| compound | symmetry | system | functional | remark | result | experiment |
|---|---|---|---|---|---|---|
| Mg2Ag3Zn4 | C2/m | - | r2SCAN | - | formation energy relative to the convex hull 56 meV atom⁻¹; energy of cohesion 2.07 eV atom⁻¹; DOS at the Fermi level 0.26 per eV per atom; unrenormalized Sommerfeld coefficient γ0 5.40 mJ/(mol K²); D_calc 7.25 g/cm3 | - |
| ZnPd7As2 | No. 139 | - | r2SCAN | - | formation energy relative to the convex hull 18 meV atom⁻¹; energy of cohesion 3.99 eV atom⁻¹; DOS at the Fermi level 0.35 per eV per atom; unrenormalized Sommerfeld coefficient γ0 8.3 mJ/(mol K²); D_calc 10.08 g/cm3 | - |
| SnZn2Se4 | No. 121 | - | r2SCAN+rVV10 | - | isochoric heat capacity CV at T = 50 K 63.7 J/(mol K); isochoric heat capacity CV at T = 100 K 119.0 J/(mol K); isochoric heat capacity CV at T = 200 K 156.8 J/(mol K); isochoric heat capacity CV at T = 298 K 165.9 J/(mol K); isochoric heat capacity CV at T = 600 K 172.2 J/(mol K); isochoric heat capacity CV at T = 1000 K 173.6 J/(mol K) | - |
| TaSn2VTe8 | No. 10 | - | PBEsol+DMFT | - | Sommerfeld coefficient γ 27.12 mJ/(mol K²) | - |
| Ta40Ti36Si24 metallic glass | - | - | r2SCAN | a learned potential made the glass | DOS at the Fermi level 0.75 per eV per atom; Sommerfeld parameter γ without mass enhancement 2.2 ×10⁻⁴ k_B/K per atom | - |
| Al2InSr6 | No. 71 | - | r2SCAN | - | formation energy relative to the convex hull 59 meV atom⁻¹; energy of cohesion 2.47 eV atom⁻¹; DOS at the Fermi level 0.63 per eV per atom; unrenormalized Sommerfeld coefficient γ0 13.41 mJ/(mol K²); D_calc 3.24 g/cm3 | - |
| SnIrY | No. 189 | - | r2SCAN | - | formation energy relative to the convex hull 0.0 meV atom⁻¹; energy of cohesion 5.75 eV atom⁻¹; DOS at the Fermi level 0.67 per eV per atom; unrenormalized Sommerfeld coefficient γ0 4.71 mJ/(mol K²); D_calc 10.5 g/cm3; formation energy with SOC -0.900 eV atom⁻¹ | - |
| V2Mn3CoSi2 | R3m | (11-20) surface, 3.9 Å film | PBEsol+DMFT | - | Sommerfeld coefficient γ 70.072 mJ/(mol K²) | - |
| Si2S3O | No. 5 | - | PBEsol | - | orientation-averaged linear thermal expansion coefficient αL(300 K) 9.531 10⁻⁶/K; average Grüneisen parameter at room temperature 0.490; isobaric heat capacity at room temperature 115.68 J/(mol K); 298.15 K entropy 127.74 J/(mol K) | - |
| MnCo | Pmma | (100) surface, 9.7 Å film | PBEsol+DMFT | - | Sommerfeld coefficient γ 14.010 mJ/(mol K²) | - |
| Ga6PtRhLa2 | No. 38 | - | PBEsol+DMFT | - | Sommerfeld coefficient γ 12.32 mJ/(mol K²) | - |
| Cu3Y2La | No. 123 | - | r2SCAN | - | formation energy relative to the convex hull 35 meV atom⁻¹; energy of cohesion 4.16 eV atom⁻¹; DOS at the Fermi level 0.67 per eV per atom; unrenormalized Sommerfeld coefficient γ0 9.48 mJ/(mol K²); D_calc 6.43 g/cm3 | - |
| infinite-layer NiLaO2 | - | - | PBEsol+DMFT | doubtful: the differences between the cells may be largely numerical noise or rounding | Sommerfeld coefficient γ 24.120 mJ/(mol K²) | - |
| SnTiBa2O6 | No. 225 | - | r2SCAN | - | isochoric heat capacity CV at T = 50 K 34 J/(mol K); isochoric heat capacity CV at T = 100 K 93 J/(mol K); isochoric heat capacity CV at T = 200 K 169 J/(mol K); isochoric heat capacity CV at T = 298 K 204 J/(mol K); isochoric heat capacity CV at T = 600 K 236 J/(mol K); isochoric heat capacity CV at T = 1000 K 244 J/(mol K) | - |
| AgTaTe4 | P-1 | - | r2SCAN+rVV10 | - | formation energy relative to the convex hull 40 meV atom⁻¹; energy of cohesion 3.81 eV atom⁻¹; DOS at the Fermi level 0.20 per eV per atom; unrenormalized Sommerfeld coefficient γ0 2.82 mJ/(mol K²); D_calc 8.35 g/cm3; formation energy with SOC -0.214 eV atom⁻¹ | - |
| Co5Ru2 | No. 166 | - | PBEsol+DMFT | - | Sommerfeld coefficient γ 87.71 mJ/(mol K²) | - |
| InZnBa3 | No. 14 | - | r2SCAN | - | formation energy relative to the convex hull 91 meV atom⁻¹; energy of cohesion 2.25 eV atom⁻¹; DOS at the Fermi level 0.64 per eV per atom; unrenormalized Sommerfeld coefficient γ0 7.60 mJ/(mol K²); D_calc 4.42 g/cm3 | - |
| Zn3GaAl12 | P4/mmm | - | r2SCAN | - | formation energy relative to the convex hull 41 meV atom⁻¹; energy of cohesion 3.11 eV atom⁻¹; DOS at the Fermi level 0.34 per eV per atom; unrenormalized Sommerfeld coefficient γ0 12.6 mJ/(mol K²); D_calc 3.88 g/cm3 | - |
| Sn2Ba | No. 194 | - | r2SCAN | - | formation energy relative to the convex hull 24 meV atom⁻¹; energy of cohesion 3.52 eV atom⁻¹; DOS at the Fermi level 0.10 per eV per atom; unrenormalized Sommerfeld coefficient γ0 0.66 mJ/(mol K²); D_calc 5.75 g/cm3; formation energy with SOC -0.673 eV atom⁻¹ | - |
| SnGeMoO6 | P42nm | - | r2SCAN | - | isochoric heat capacity CV at T = 50 K 14.4 J/(mol K); isochoric heat capacity CV at T = 100 K 55.8 J/(mol K); isochoric heat capacity CV at T = 200 K 125.1 J/(mol K); isochoric heat capacity CV at T = 298 K 163.8 J/(mol K); isochoric heat capacity CV at T = 600 K 205.2 J/(mol K); isochoric heat capacity CV at T = 1000 K 216.9 J/(mol K) | - |
| (010) Ni2CoSe4 surface | No. 12 | 3.6 Å thick | PBEsol+DMFT | - | Sommerfeld coefficient γ 19.068 mJ/(mol K²) | - |
| Ag2S | No. 63 | - | r2SCAN+rVV10, harmonic | - | maximum phonon wavenumber at the r2SCAN level 314 cm⁻¹; vibrational entropy S_vib at 298 K (r2SCAN) 141.3 J/(mol K); largest imaginary phonon frequency (r2SCAN, given as negative, 0 if none) 0 cm⁻¹; 1D u_rms(Ag) at 0 K (r2SCAN) 0.0575 angstrom; r2SCAN Ag-projected mean phonon frequency ⟨ω⟩ 74 cm⁻¹; r²SCAN average force constant of silver 62 N/m | Ag2S (β): standard entropy = 35.9 cal/(mol K) (298 K) |
| AuCo3Sc4 | No. 123 | - | r2SCAN | - | formation energy relative to the convex hull 6 meV atom⁻¹; energy of cohesion 4.66 eV atom⁻¹; DOS at the Fermi level 0.40 per eV per atom; unrenormalized Sommerfeld coefficient γ0 7.52 mJ/(mol K²); D_calc 6.88 g/cm3; formation energy with SOC -0.459 eV atom⁻¹ | - |
| Ru6TiScB | No. 216 | - | PBEsol+DMFT | - | Sommerfeld coefficient γ 40.131 mJ/(mol K²) | - |